DFT results

ScZr2NiCu2Al3 (Amm2, no. 38) was studied in DFT (r2SCAN), where its stiffness matrix element C44 equals 65.7 GPa, its stiffness matrix element C55 equals 100 GPa and its stiffness matrix element C66 equals 99.3 GPa.
Ba2Y2Mn4O11 (Cmmm) was studied in r²SCAN+U, where its stiffness matrix element C44 equals 79.6 GPa, its stiffness matrix element C55 equals 106 GPa and its stiffness matrix element C66 equals 50.4 GPa.
Within DFT (r2SCAN), SrLaMgIn (F-43m) is found to have a stiffness matrix element C11 of 49.7 GPa, a stiffness matrix element C12 of 27.7 GPa and a stiffness matrix element C44 of 32.4 GPa.
WPt6Cu (P4/mmm) was studied in DFT (r2SCAN), where its stiffness matrix element C11 equals 420 GPa, its stiffness matrix element C12 equals 160 GPa, its stiffness matrix element C13 equals 224 GPa, its stiffness matrix element C33 equals 397 GPa, its stiffness matrix element C44 equals 146 GPa and its stiffness matrix element C66 equals 67.7 GPa.